Crystal & Symmetry & Method & Remark & Formation energy from the elements [eV atom⁻¹] \\
\hline
Ti$_{5}$Al$_{3}$C (titanium aluminum carbide) & P6$_{3}$/mcm & r2SCAN & - & -0.49 \\
AgTl3As2Se2 & P-4m2 & PBEsol & - & 0.01 \\
ordered Hf$_{0.75}$Ti$_{0.25}$C & Cmmm & r2SCAN & - & -1.02 \\
Ti-Pt-Au compound Ti$_{2}$PtAu & P4/mmm & HSE06 & doubtful: it includes the strain energy of another functional's geometry & -0.60 \\
Ca2LaO6Ru & P-1 & r2SCAN & not the ground state & -2.60 \\
CsNaCoI4 & P21/m & r²SCAN+U+rVV10 & - & -1.05 \\
LaAlWO6 & P312 & r2SCAN & - & -3.07 \\
MnPdGa4 & I4/mmm & r2SCAN & - & -0.23 \\
InSbTe3 & Cmc21 & rVV10 & - & -0.17 \\
La$_{2}$YTi$_{2}$N$_{6}$ (lanthanum yttrium titanium nitride) & I4/mmm & r2SCAN & - & -1.65 \\
La-Pd-Pb compound LaPd$_{6}$Pb & P4/mmm & PBEsol & - & -0.52 \\
Rb2SnPo2 & Ibam & optB88-vdW & - & -0.71 \\